| Compound | Symmetry | Method | Result |
|---|---|---|---|
| PtTiZr₂Si₄ | Pm | PBEsol | unit cell volume (8 atoms) 126.6 Å³ |
| BaNi2Si2N | I4/mmm | vdW-DF3-opt2 | volume of the unit cell (12 atoms) 186.6 Å³ |
| ZnMo₃Si₅ | P6₁22 | r2SCAN | volume of the unit cell 732.2 Å³; number of atoms in the cell 54 |
| Mg₆Bi₂O₉ | P-3 | r2SCAN | unit cell volume (Z = 1) 232.4 Å³ |
| AgCuZr₆ | Pm-3 | r2SCAN | unit cell volume (Z = 1) 165.8 Å³ |
| SnCrSrCdO₆ | F-43m | r2SCAN | conventional cell volume (Z = 4) 480.9 Å³ |
| sodium hafnate (Na₂HfO₃) | C2/m | HSE06 | unit cell volume 296.4 Å³; number of formula units Z 4 |
| Pt₃Se₄Te₂ | P3m1 | PBE+D3(BJ) | volume of the unit cell 189.2 Å³; number of formula units Z 1 |
| CuPt₂Sc | P4/mmm | WC | conventional cell volume (4 atoms) 59.41 Å³ |
| hexagonal VBaSe₃ | - | PBE | volume of the conventional unit cell (10 atoms) 254.6 Å³; volume per atom 25.46 Å³ |
| Al₆FeGe₂ | P-62m | r2SCAN | cell volume 142.1 Å³; number of formula units Z 1 |
| Sc2ZrCu4Ge4 | Immm | r2SCAN | volume of the conventional unit cell (Z = 2) 345.0 Å³; volume per atom 15.68 Å³ |
| CaBaSi | Pnma | r2SCAN | unit cell volume 397.0 Å³; number of formula units Z 4 |
| InTlH₂S₂ | P-1 | rVV10 | unit cell volume (Z = 2) 282.5 Å³ |
| ZrTl₂S₃ | P2₁/m | r2SCAN | unit cell volume (Z = 2) 313.3 Å³; volume per atom 26.11 Å³ |
| LaInSe2 | Pmn21 | HISS | conventional cell volume (8 atoms) 214.3 Å³; volume per atom 26.79 Å³ |